DFT results

In2AlSb3 (space group Imm2) by r²SCAN → density 5.196 g/cm³, mean distance to the nearest neighbour 2.728 Å, lattice constant a 4.544 Å, lattice constant b 13.62 Å, lattice constant c 6.423 Å, mean distance from the Sb site to its 4 nearest neighbours 2.783 Å